DFT results

At the r2SCAN level, the Mg-Pt-Ag compound Mg4Pt2Ag3 (C2/m, monoclinic) shows a mean Bader basin volume (Mg) of 5.7 Å³, a mean Bader basin volume (Pt) of 30.4 Å³ and a mean Bader basin volume (Ag) of 22.5 Å³.

According to r2SCAN, beta-HgCrO4 has a mean Bader basin volume (Hg) of 17.7 Å³, a mean Bader basin volume (Cr) of 7.4 Å³ and a mean Bader basin volume (O) of 15.9 Å³.